Computed values

Ba4SrInAl5 in P-6m2 / DFT (r2SCAN) / bare conduction-electron plasma energy Ep: 2.40 eV / position of the lowest plasmon resonance: 10.05 eV / negative of the ratio of the real to the imaginary part of the permittivity at 633 nm: 0.02 / αs (opaque sample): 47 % / T_vis of a 10 nm film: 31 % / spectral width of the indefinite-permittivity range: 0.00 eV
zirconium copper phosphide (ZrCu2P2) in Cmcm / DFT (r2SCAN) / bare conduction-electron plasma energy Ep: 3.90 eV / lowest principal unscreened plasma frequency: 2.43 eV / position of the lowest plasmon resonance: 18.86 eV / αs (opaque sample): 42 % / T_vis of a 10 nm film: 21 % / spectral width of the indefinite-permittivity range: 0.00 eV
YAgHgCd intermetallic in F-43m / DFT (r2SCAN) / bare conduction-electron plasma energy Ep: 5.12 eV / position of the lowest plasmon resonance: 9.85 eV / negative of the ratio of the real to the imaginary part of the permittivity at 633 nm: 1.1 / αs (opaque sample): 38 % / T_vis of a 10 nm film: 33 % / ⟨ε2^inter⟩ (800–2500 nm): 30
lanthanum nickel phosphide (La2Ni3P4) in P-4m2 / DFT (r2SCAN) / bare conduction-electron plasma energy Ep: 3.34 eV / lowest principal unscreened plasma frequency: 2.51 eV / position of the lowest plasmon resonance: 16.25 eV / αs (opaque sample): 53 % / T_vis of a 10 nm film: 32 % / spectral width of the indefinite-permittivity range: 0.00 eV